{"compound": "NiZr₆As₂", "space_group": "P6̄2m", "system": "(112̄0) surface plane, top layer 2 Zr, then NiAs₂ and, on the other side, top layer Zr, then 2 Zr", "method": "r2SCAN meta-GGA", "mean surface excess energy per unit area [J/m2]": 1.71, "azimuthally averaged mean surface stress (tensile > 0) [N/m]": 1.7}
{"compound": "WAl5", "space_group": "R32", "method": "r2SCAN meta-GGA", "a [Å]": 4.893, "cell length c [Å]": 13.13, "density [g cm⁻³]": 5.835, "average nearest-neighbor distance [Å]": 2.712, "shortest W–neighbor distance in the first coordination shell [Å]": 2.716, "maximum first-shell W–neighbour separation r_max [Å]": 2.825, "measured": "WAl5 (δ, hexagonal MoAl5-type): density = 5.71 g/cm³ (X-ray)"}
{"compound": "Ni₉Ge", "space_group": "P4/m", "system": "double counting: fixed, bands: pbesol, kelvin: 600", "method": "PBEsol+DMFT at 600 K with a fixed double counting", "relative DMFT spectral weight of the magnetic ions at the poorer gap edge (taken as 0 for no gap or a gap set by a wide band) [%]": 0.00}
{"compound": "hP12-tungsten diboride", "method": "AM05", "ΔE_f [eV atom⁻¹]": -0.39}